BeTa2 (I4/mcm, #140); DFT (r2SCAN); CIELAB lightness 78; CIELAB a* 3; yellowness (b*) 3; metric chroma C*ab 4
GaZnPdRh (P4mm, #99); DFT (r2SCAN); CIELAB lightness 75; CIELAB a* -1; yellowness (b*) 5; metric chroma C*ab 5
Zr2MnRu (P4/mmm); DFT (r2SCAN); CIELAB lightness 79; CIELAB a* 3; yellowness (b*) 5; metric chroma C*ab 6
PtDyGe (Pnma, #62); DFT (r2SCAN); CIELAB lightness 72; CIELAB a* -1; yellowness (b*) 6; metric chroma C*ab 6
Sc4Pd15Bi (P4/mmm); DFT (r2SCAN); CIELAB lightness 81; CIELAB a* -1; yellowness (b*) -8; metric chroma C*ab 8
PtCo2Zr8 (C2/m, #12); DFT (r2SCAN); CIELAB lightness 79; CIELAB a* 1; yellowness (b*) 1; metric chroma C*ab 1
Cu7Ag (Fm-3m); DFT (r2SCAN); CIELAB lightness 86; CIELAB a* 1
NiSrSi2 (R-3m, #166); DFT (r2SCAN); CIELAB lightness 67; CIELAB a* 0.00; yellowness (b*) 3; metric chroma C*ab 3
Sc10Ge3As3 (P-62m, #189); DFT (r2SCAN); CIELAB lightness 72; CIELAB a* 2; yellowness (b*) -1; metric chroma C*ab 2
CrRhO4 (I41md); r2SCAN+U; CIELAB lightness 51; CIELAB a* 3; yellowness (b*) -10; metric chroma C*ab 10
MnLiK2Cl6 (P-3m1, #164); r2SCAN+U+rVV10; CIELAB lightness 27; CIELAB a* -6; yellowness (b*) -8; metric chroma C*ab 10
Ga2InCa (P4/mmm, #123); DFT (r2SCAN); CIELAB lightness 93; CIELAB a* 0.00; yellowness (b*) 0.00; metric chroma C*ab 0.00
Al8Ga3Sr3 (Immm, #71); DFT (r2SCAN); CIELAB lightness 84; CIELAB a* -1; yellowness (b*) -2; metric chroma C*ab 2
Pt2Sn (I4/mmm); DFT (r2SCAN); CIELAB lightness 79; CIELAB a* -1; yellowness (b*) 3; metric chroma C*ab 3
SnTiSe2 (P6_3/mmc, #194); DFT (r2SCAN); CIELAB lightness 76; CIELAB a* -5; yellowness (b*) 16; metric chroma C*ab 17
RhMoNbTi (P4mm, #99); DFT (r2SCAN); CIELAB lightness 84; CIELAB a* 0.00; yellowness (b*) 6; metric chroma C*ab 6
SnGaY2 (P2_1/m, #11); DFT (r2SCAN); CIELAB lightness 71; CIELAB a* -1; yellowness (b*) 2; metric chroma C*ab 2
V2PtC (P63/mmc); DFT (r2SCAN); CIELAB lightness 85; CIELAB a* -1; yellowness (b*) 9; metric chroma C*ab 9
Al4Ir2Ca (Pnma, #62); DFT (r2SCAN); CIELAB lightness 81; CIELAB a* 3; yellowness (b*) 3; metric chroma C*ab 4
Co2MoTa3 (Fmm2, #42); DFT (r2SCAN); CIELAB lightness 82; CIELAB a* 0.00; yellowness (b*) 3; metric chroma C*ab 3
Zn2PtLa2 (C2/m, #12); DFT (r2SCAN); CIELAB lightness 80; CIELAB a* 3; yellowness (b*) 11; metric chroma C*ab 12
Al4CuPd3 (P4/mmm, #123); DFT (r2SCAN); CIELAB lightness 73; CIELAB a* 6; yellowness (b*) -1; metric chroma C*ab 6
Ir2YB2 (Fddd, #70); DFT (r2SCAN); CIELAB lightness 67; CIELAB a* -1; yellowness (b*) -6; metric chroma C*ab 6
Ga2Ir4FeMn (P4/mmm, #123); DFT (r2SCAN); CIELAB lightness 77; CIELAB a* -1; yellowness (b*) 1; metric chroma C*ab 1